PBEsol gives Ti2CN in P4/mmm an average DOS within approximately ±0.4 eV of the Fermi level of 0.301 states/eV per atom.